We ran optB88-vdW on silver gold gallium selenide (AgAuGa2Se4) (space group I-4) and found that its conventional cell volume (Z = 2) is 419.2 Å³ and its volume per atom is 26.20 Å³.

When SnGeS3 (space group P21/c) is calculated with r2SCAN+rVV10, the conventional cell volume is 486.8 Å³ and the number of atoms in the cell is 20.

We ran DFT-PBEsol on In4PSb3 (space group R3m) and found that its conventional cell volume (hexagonal axes) is 773.1 Å³ and its number of formula units Z is 3.

When platinum titanium silicide (PtTiSi2) (space group Pmn2_1) is calculated with DFT-PBE, the conventional cell volume is 124.2 Å³, the number of atoms in the cell is 8 and the volume per atom is 15.53 Å³.

When NbSeBr3 (space group P2/c) is calculated with DFT (r2SCAN), the conventional cell volume is 610.6 Å³ and the number of formula units Z is 4.

When tin platinum oxide (SnPtO4) (space group Cmmm) is calculated with DFT-PBEsol, the conventional cell volume is 137.9 Å³ and the number of atoms in the cell is 12.

When CaFe2O4-type BaLa2O4 is calculated with DFT (r2SCAN), the conventional cell volume (Z = 4) is 502.0 Å³.

When PtNi4CuAl4 intermetallic (space group Amm2) is calculated with DFT-PBEsol, the conventional cell volume is 241.8 Å³ and the number of formula units Z is 2.

We ran PET-MAD-S 1.6 (machine-learned potential) on Mg3Zr4 intermetallic (space group I4/mmm) and found that its conventional cell volume is 325.2 Å³ and its number of formula units Z is 2.

We ran hybrid DFT (HSE06) on Sr2Al3 intermetallic (space group Cmcm) and found that its conventional cell volume is 591.0 Å³ and its number of atoms in the cell is 20.

We ran hybrid DFT (HSE06) on magnesium zinc mercury telluride (MgZn2HgTe4) (space group I-4) and found that its conventional cell volume (16 atoms) is 505.7 Å³.

When Li2CaI4 (space group P-42m) is calculated with DFT-PBEsol, the conventional cell volume (7 atoms) is 272.1 Å³.